Simulation summary

- CuPd₂Sr₆ [C2/m]: r2SCAN+rVV10 CIE 1976 lightness 79, a* 4, colour coordinate b* 17, CIELAB chroma C* 18
- PtPdMg [Pnma]: r²SCAN CIE 1976 lightness 81, a* 1, colour coordinate b* 4, CIELAB chroma C* 4
- RhCo₂Zr₈ [C2/m]: r²SCAN CIE 1976 lightness 79, a* 1, colour coordinate b* 0.00, CIELAB chroma C* 1
- Y₄CNSe₂ [P2/m]: r²SCAN CIE 1976 lightness 60, a* -4, colour coordinate b* 2, CIELAB chroma C* 4
- CuSbSe₂ [Pm]: r2SCAN+rVV10 CIE 1976 lightness 71, a* -1, colour coordinate b* 0.00, CIELAB chroma C* 1
- Ti2Nb3Al4 [C2/m]: r²SCAN CIE 1976 lightness 78, a* 2, colour coordinate b* 1, CIELAB chroma C* 2
- Zn₁₇Sc₂ [R3̄m]: r²SCAN CIE 1976 lightness 80, a* 1, colour coordinate b* -5, CIELAB chroma C* 5
- Zr₂Y₃CaN₆ [C2/m]: r²SCAN CIE 1976 lightness 53, a* -8, colour coordinate b* -5, CIELAB chroma C* 10
- Ru₆Zr₂B [Fm3̄m]: r²SCAN CIE 1976 lightness 79, a* -1, colour coordinate b* 3, CIELAB chroma C* 3
- TaZr₂Sc₃N₆ [C2/m]: r²SCAN CIE 1976 lightness 89, a* -11, colour coordinate b* 68, CIELAB chroma C* 69
- La₅BaS₈ [I4̄]: r²SCAN CIE 1976 lightness 53, a* -1, colour coordinate b* -7, CIELAB chroma C* 7
- CoNbTi [Cmcm]: r²SCAN CIE 1976 lightness 82, a* -1, colour coordinate b* 3, CIELAB chroma C* 3
- BiSn₃Au₄Sr₂ [P4̄m2]: r²SCAN CIE 1976 lightness 78, a* 0.00, colour coordinate b* 4, CIELAB chroma C* 4
- Pt2Ga2Bi [I4/mmm]: r²SCAN CIE 1976 lightness 83, a* 2, colour coordinate b* 5, CIELAB chroma C* 5
- FeCoIr3 [R3m]: r²SCAN CIE 1976 lightness 88, a* 1, colour coordinate b* 4, CIELAB chroma C* 4
- Mn₅CrV₄ [P4/mmm]: r²SCAN CIE 1976 lightness 74, a* 3, colour coordinate b* 0.00, CIELAB chroma C* 3
- AlFe₂Si [P4/mmm]: r²SCAN CIE 1976 lightness 75, colour coordinate b* 4, CIELAB chroma C* 5
- CoHoGe₂ [Cmcm]: r²SCAN CIE 1976 lightness 69, a* 4, colour coordinate b* -2, CIELAB chroma C* 5
- Y8CuSe4S3 [R-3m]: r²SCAN CIE 1976 lightness 69, a* 7, colour coordinate b* 23, CIELAB chroma C* 24
- Al₄Zn₃PtLa₂ [P4̄m2]: r²SCAN CIE 1976 lightness 80, a* -1, colour coordinate b* 3, CIELAB chroma C* 3
- AlNiMg [Pnma]: r²SCAN CIE 1976 lightness 83, a* 1, colour coordinate b* 7, CIELAB chroma C* 7
- SrRhZn2 [Cmcm]: r²SCAN CIE 1976 lightness 82, a* -1, colour coordinate b* 4, CIELAB chroma C* 4
- BiInBa₂Sb [P2₁/m]: r2SCAN+rVV10 CIE 1976 lightness 69, a* -1, colour coordinate b* -4, CIELAB chroma C* 4
- CrCoNiGa [F-43m]: r²SCAN CIE 1976 lightness 81, a* -5, colour coordinate b* 8, CIELAB chroma C* 9
- Mo₂TaB₂ [P4/mbm]: r²SCAN CIE 1976 lightness 77, a* -1, colour coordinate b* 0.00, CIELAB chroma C* 1
- AlMoTi₃ [Cmcm]: r²SCAN CIE 1976 lightness 81, a* -1, colour coordinate b* 5, CIELAB chroma C* 5
- CuPt₃Y₂ [P6₃/mmc]: r²SCAN CIE 1976 lightness 80, a* -1, colour coordinate b* -4, CIELAB chroma C* 4
- Rh₂SrSb [R3̄m]: r²SCAN CIE 1976 lightness 69, a* 11, colour coordinate b* -5, CIELAB chroma C* 12
- Al₃Zn₂Sr₃ [Cmcm]: r²SCAN CIE 1976 lightness 77, a* 1, colour coordinate b* 0.00, CIELAB chroma C* 1
- AlZnBaGe₂ [I4̄m2]: r²SCAN CIE 1976 lightness 72, a* -1, colour coordinate b* -7, CIELAB chroma C* 7
- YScNi2Al [Imm2]: r²SCAN CIE 1976 lightness 77, a* -1, colour coordinate b* 1, CIELAB chroma C* 2
- Ni₁₃Tb₄C₄ [Cmmm]: r²SCAN CIE 1976 lightness 77, a* 2, colour coordinate b* 3, CIELAB chroma C* 3